DFT results

When Co2CuAg (Pmm2, #25) is calculated with SCAN (remark: another spin order may be lower), the magnetic moment is 3.50 μB/formula unit.